Calculated properties

DFT-PBE predicts that ZrNb5 in #10 has a cell volume of 112.7 Å³, a number of atoms in the cell of 6 and a volume per atom of 18.79 Å³.

PBE+U gives Cs6MnFeO5 in #8 a unit-cell volume (Z = 2) of 717.3 Å³ and a volume per atom of 27.59 Å³.

MACE-MPA-0 (machine-learned potential) predicts that Co2FeAl in Fm-3m has a unit cell volume (16 atoms) of 187.2 Å³.

DFT-PBE gives LiCuCl2 in #156 a volume of the unit cell of 81.66 Å³ and a number of formula units Z of 1.

DFT-PBEsol gives CsCl-type cesium iodide a unit cell volume of 91.84 Å³ and a number of atoms in the cell of 2.

DFT-PBE predicts that NbVF6 in #87 has a unit cell volume of 261.1 Å³ and a number of atoms in the cell of 16.

r2SCAN+rVV10 gives AgGaGeS4 (AGGS) in #82 a unit cell volume of 310.8 Å³ and a number of formula units Z of 2.

DFT-PBEsol gives KCaF3 in Pm-3m a cell volume of 85.34 Å³, a number of formula units Z of 1 and a volume per atom of 17.07 Å³.

GFN1-xTB (tight binding) gives AlGa3P4 in P3m1 a unit-cell volume of 177.7 Å³ and a number of formula units Z of 1.

SOGGA predicts that Ni3Sn in #139 has a cell volume V (Z = 2) of 98.62 Å³ and a volume per atom of 12.33 Å³.

r2SCAN+rVV10 predicts that MoSSe in #8 has a unit cell volume (18 atoms) of 348.7 Å³.

DFT-PBEsol gives Cu4TiGeSe6 in #8 a cell volume (24 atoms) of 507.3 Å³ and a volume per atom of 21.14 Å³.

SevenNet-l3i5 (machine-learned potential) predicts that Cu2GeSe3 (copper germanium selenide) in #8 has a cell volume of 538.1 Å³, a number of atoms in the cell of 24 and a volume per atom of 22.42 Å³.

DFT-r2SCAN gives Cs8(N3)7(OH) in #25 a cell volume V (31 atoms) of 697.5 Å³.

PET-OMat-S (machine-learned potential) gives Cd3ZnTe2Se2 in #5 a volume of the unit cell of 499.7 Å³ and a number of atoms in the cell of 16.

r2SCAN+D3(BJ) gives Ba2AuP in #225 a unit cell volume (Z = 4) of 477.8 Å³ and a volume per atom of 29.86 Å³.

DFT-r2SCAN gives HgInPTe in #160 a volume of the unit cell (hexagonal axes, Z = 3) of 361.5 Å³.

DFT (LDA) predicts that In4SeS3 in #8 has a volume of the conventional unit cell of 416.9 Å³ and a number of formula units Z of 2.

DFT-r2SCAN gives K3AlO3 in #12 a cell volume of 480.2 Å³, a number of atoms in the cell of 28 and a volume per atom of 17.15 Å³.

DFT-PBEsol predicts that alpha-silicon nitride in #159 has a conventional cell volume (Z = 4) of 294.9 Å³.

DFT-r2SCAN gives Mg3Cd3SeTe5 in #156 a cell volume V of 399.6 Å³ and a number of formula units Z of 1.

r2SCAN+U predicts that cubic barium fluoride has a unit cell volume (12 atoms) of 237.7 Å³ and a volume per atom of 19.81 Å³.

DFT-r2SCAN gives orthorhombic BaSi2 in Pnma a unit cell volume (Z = 8) of 708.6 Å³.

DFT-PBEsol predicts that TaW3CN3 in Cm has a cell volume (16 atoms) of 194.9 Å³ and a volume per atom of 12.18 Å³.